{"compound": "Cs₂PdAt₆", "space_group": "#225", "method": "r2SCAN+rVV10", "unscreened plasma energy of the conduction electrons [eV]": 1.49, "lowest plasmon frequency [eV]": 1.98, "photon-energy span of the clear window above the plasmon [eV]": 0.00, "negative of the ratio of the real to the imaginary part of the permittivity at 633 nm": 0.10, "solar-weighted absorptance of an optically thick sample [%]": 68, "visible light transmittance of a 10 nm film [%]": 86}
{"compound": "Tb₁₁Pd₄In₉", "space_group": "#65", "method": "r2SCAN", "bulk modulus under hydrostatic loading [GPa]": 70.8}
{"compound": "Gd₃BiO₃ (100) with a BaMoO₃ (100) overlayer", "method": "r2SCAN+rVV10", "remark": "this method failed a lab check: work of separation", "work of separation per unit area [J/m^2]": 1.52}
{"compound": "CuNpO₄", "space_group": "#14", "method": "r2SCAN", "formation enthalpy [eV/atom]": -2.24}
{"compound": "La₂Mn₃Cu₉As₇", "space_group": "#174", "method": "r2SCAN", "DOS at the Fermi level [per eV per atom]": 0.068}
{"compound": "platinum(IV) sulfide (PtS₂)", "space_group": "#166", "system": "free holes", "method": "r2SCAN + SOC", "remark": "The undoped crystal's own electrons and holes change the coefficient by 10 μV/K or more up to 10¹⁹ per cm³ at 900 K, and the second set's often at heavier doping and lower temperature too. Those values, of which some even have their sign reversed, hang on the gap, and on giving electrons and holes the same relaxation time. r2SCAN usually makes a gap too narrow. HSE06 gives these bands a gap of 1.55 eV", "thermoelectric power at 600 K and a carrier density of 1e+18 cm⁻³ [μV K⁻¹]": 732, "thermoelectric power at 600 K and a carrier density of 1e+19 cm⁻³ [μV K⁻¹]": 537, "thermoelectric power at 600 K and a carrier density of 1e+20 cm⁻³ [μV K⁻¹]": 338, "thermoelectric power at 600 K and a carrier density of 1e+21 cm⁻³ [μV K⁻¹]": 136}
{"compound": "CdZnTe2", "space_group": "P-4m2", "system": "at 300 K", "method": "r2SCAN+rVV10", "median MFP of heat-carrying phonons [nm]": 91, "median group velocity of heat-carrying phonons [km/s]": 1.7, "median τ of heat-carrying phonons [ps]": 57}
{"compound": "WTa₂Mo₆", "space_group": "#162", "method": "PBEsol", "bulk modulus K [GPa]": 270}
{"compound": "CdTi₂Mo", "space_group": "#123", "method": "r2SCAN", "remark": "doubtful", "ωp ∥ c [eV]": 3.811}
{"compound": "Mg₃Al", "space_group": "#221", "method": "r2SCAN", "C_abs/V of a small sphere in water (400–700 nm) [μm²/μm³]": 6.1, "C_abs/V of a small sphere in water (700–1350 nm) [μm²/μm³]": 1.4}
{"compound": "Tl₂HgCl₄", "space_group": "#55", "method": "r2SCAN+rVV10", "computed bandgap energy [eV]": 2.66}
{"compound": "TlMgAsO₄·6H₂O", "space_group": "#31", "method": "r2SCAN+rVV10 shifted to the HSE06 gap", "direct optical absorption onset E_onset at 1 μm⁻¹ [eV]": 6.18, "computed absorption threshold measured from the band-gap energy [eV]": 0.14, "direct optical absorption onset E_onset at 10 μm⁻¹ [eV]": 6.27, "α_direct at λ = 589 nm [per μm]": 0.00, "maximum theoretical PV efficiency for a 0.5-micrometer-thick absorber (direct absorption only) [%]": 0.0}
{"compound": "Ag2CuIn", "space_group": "P3m1", "method": "WC", "remark": "doubtful", "density of electronic states g(E) within roughly 0.2 eV on either side of the Fermi level [states/eV per atom]": 0.269}
{"compound": "Pt₂CuZn(100) surface", "space_group": "#139", "system": "slab thickness = 5.9 Å", "method": "HSE06", "computed bandgap energy [eV]": 0.00}
{"compound": "Zn₃SeS₂", "space_group": "#9", "method": "r2SCAN", "r2SCAN phonon thermal conductivity in the a direction at 300 K from Boltzmann transport theory [W/(m K)]": 18.93, "phonon thermal conductivity along b at 300 K from r²SCAN Boltzmann transport calculations [W/(m K)]": 16.52, "c-axis κ_lat at 300 K from first-principles Boltzmann transport (r²SCAN) [W/(m K)]": 18.83, "phonon mean-free-path at a normalised accumulated thermal conductivity of 0.5 at 300 K (Peierls–Boltzmann equation, r²SCAN) [nm]": 229.3, "κL (avg., isotopically pure, 300 K, r2SCAN-BTE) [W/(m K)]": 18.88, "four-phonon contribution to the total scattering rate of heat-carrying phonons at 300 K (BTE, r2SCAN) [%]": 14.7}
{"compound": "Y₆ReO₁₂", "space_group": "#148", "method": "r2SCAN", "Bader partial charge averaged over Y sites [e]": 2.24, "Bader partial charge averaged over Re sites [e]": 2.87, "Bader partial charge averaged over O sites [e]": -1.36}
{"compound": "Rb2BaTa2O7", "space_group": "I4/mmm", "method": "r2SCAN", "11 component of the elastic stiffness tensor in Voigt notation [GPa]": 279, "12 component of the elastic stiffness tensor in Voigt notation [GPa]": 60.6, "13 component of the elastic stiffness tensor in Voigt notation [GPa]": 41.7, "33 component of the elastic stiffness tensor in Voigt notation [GPa]": 113, "44 component of the elastic stiffness tensor in Voigt notation [GPa]": 24.9, "66 component of the elastic stiffness tensor in Voigt notation [GPa]": 88.1}
{"compound": "Rh₇Al₃", "space_group": "#12", "method": "r2SCAN", "formation enthalpy [eV/atom]": -0.62}
{"compound": "Hg₂BeTe₃", "space_group": "#36", "method": "HSE06 + SOC", "intrinsic S at 600 K [μV K⁻¹]": -514, "intrinsic S at 900 K [μV K⁻¹]": -351}
{"compound": "GaAlS₃", "space_group": "#12", "method": "r2SCAN + SOC", "magnitude of the valence-band spin splitting [meV]": 0.00, "linear spin-splitting coefficient for holes [eV Å]": 0.00, "conduction-band spin splitting Δc [meV]": 0.00, "linear spin-splitting coefficient of the conduction band [eV Å]": 0.00}
{"compound": "Rb₂HgAuI₆", "space_group": "#12", "method": "HSE06", "computed bandgap energy [eV]": 0.66}
{"compound": "NaTlBa₂Br₆", "space_group": "#146", "method": "r2SCAN+rVV10", "computed min. direct gap (incl. SOC) [eV]": 4.13}
{"compound": "Ti₃ZnIn₂", "space_group": "#123", "method": "r2SCAN", "remark": "metallic, and in good metals electrons carry most of the heat", "Pugh ratio (K/G)": 1.59, "speed of sound (longitudinal) [km/s]": 5.33, "transverse wave speed cT [km/s]": 3.12, "Debye velocity [km/s]": 3.46, "Debye temperature TD [K]": 394, "minimum lattice thermal conductivity [W/(m K)]": 0.94}
{"compound": "LiCrN2", "space_group": "I-42d", "system": "double counting: following, bands: r2scan, kelvin: 600", "method": "r2SCAN+DMFT at 600 K", "magnetic-ion character at the poorer band edge in DMFT, set to 0 if gapless or if a wide band determines the gap [%]": 0.00}